SmMnSi (P4/nmm), (001) surface by DFT-r2SCAN -> r2SCAN E_ads(NH3, molecular) -0.82 eV
Nb3VS6 (P6_322), (0001) surface by DFT-r2SCAN -> r2SCAN E_ads(NH3, molecular) -1.53 eV